{"compound": "Ti15TaO32", "space_group": "P-4m2, tetragonal", "method": "r2SCAN+U", "Ti 3d projected DOS at the Fermi level (states/eV per Ti atom)": 0.29, "Ta 5d projected DOS at the Fermi level (states/eV per Ta atom)": 0.12, "O 2p projected DOS at the Fermi level (states/eV per O atom)": 0.008}
{"compound": "Ca2Ag4In5", "space_group": "Immm", "method": "r2SCAN", "Ca 3d projected DOS at the Fermi level (states/eV per Ca atom)": 0.36, "Ag 4d projected DOS at the Fermi level (states/eV per Ag atom)": 0.046, "In 5s projected DOS at the Fermi level (states/eV per In atom)": 0.055, "In 5p projected DOS at the Fermi level (states/eV per In atom)": 0.41}
{"compound": "Ti3Ir2Zn", "space_group": "P4/mmm", "method": "r2SCAN", "Ti 3d projected DOS at the Fermi level (states/eV per Ti atom)": 1.11, "Ir 5d projected DOS at the Fermi level (states/eV per Ir atom)": 0.69, "Zn 3d projected DOS at the Fermi level (states/eV per Zn atom)": 0.017}
{"compound": "Ca2LaAu3", "space_group": "P4/mmm, tetragonal", "method": "r2SCAN", "Ca 3d projected DOS at the Fermi level (states/eV per Ca atom)": 0.52, "La 5d projected DOS at the Fermi level (states/eV per La atom)": 0.95, "La 4f projected DOS at the Fermi level (states/eV per La atom)": 0.15, "Au 5d projected DOS at the Fermi level (states/eV per Au atom)": 0.066}
{"compound": "Sc2FePt9", "space_group": "P4/mmm, tetragonal", "method": "r2SCAN", "Sc 3d projected DOS at the Fermi level (states/eV per Sc atom)": 0.16, "Fe 3d projected DOS at the Fermi level (states/eV per Fe atom)": 0.24, "Pt 5d projected DOS at the Fermi level (states/eV per Pt atom)": 0.67}
{"compound": "CrB-type NbB", "space_group": "Cmcm", "method": "r2SCAN", "Nb 4d projected DOS at the Fermi level (states/eV per Nb atom)": 0.41, "B 2p projected DOS at the Fermi level (states/eV per B atom)": 0.043}
{"compound": "YPd6Ge", "space_group": "P4/mmm, tetragonal", "method": "r2SCAN", "Y 4d projected DOS at the Fermi level (states/eV per Y atom)": 0.18, "Pd 4d projected DOS at the Fermi level (states/eV per Pd atom)": 0.22, "Ge 4s projected DOS at the Fermi level (states/eV per Ge atom)": 0.021, "Ge 4p projected DOS at the Fermi level (states/eV per Ge atom)": 0.28}
{"compound": "MnZn2", "space_group": "I41/amd", "method": "r2SCAN", "Mn 3d projected DOS at the Fermi level (states/eV per Mn atom)": 1.02, "Zn 3d projected DOS at the Fermi level (states/eV per Zn atom)": 0.013}